DFT results

According to HSE06, Ti3PtZn2 in P-3m1 has a density of states within about 0.2 eV of the Fermi level of 0.816 states/eV per atom. According to r²SCAN+rVV10, TlIn5S6 in #11 (remark: without LO-TO splitting) has a highest zone-center phonon frequency of 330 cm⁻¹. At the HSE06 level, Cs2PbCrBr6 in #139 shows a theoretical least direct gap of 1.39 eV. According to r²SCAN with HSE06 band edges, Si substituting for As in As2O5 in #92 (4a site at x = 0.72, y = 0.72, z = 0, in equilibrium with the competing phases the host would decompose into) (remark: further charges may be stable) has a formation energy with Fermi level in mid gap of 1.54 eV. According to r²SCAN shifted to the HSE06 gap, CuZnP2O7 in P-1 has a refractive index at 589 nm (nearly perpendicular to the ab plane) of 1.64, a refractive index at 589 nm (at 10° from b) of 1.74 and a refractive index at 589 nm (along a) of 1.74. At the r²SCAN, with a whole hole level, BaS2 in #15 (element: S, hole: whole) shows a first inflection of the S K edge with a whole hole of 2469.8 eV, a first peak of the S K edge with a whole hole of 2470.3 eV, a cross-section at the first peak of the S K edge with a whole hole of 0.188 Mb and a tallest peak of the S K edge with a whole hole of 2470.3 eV. At the MACE-MPA-0 (machine-learned potential) level, KBa2BiO5 in Immm shows a lowest optical phonon at the zone centre (negative if imaginary) of -71.17 cm⁻¹. At the r²SCAN+rVV10 level, InAlTe2 in #8 shows a formation energy of -0.4 eV per atom.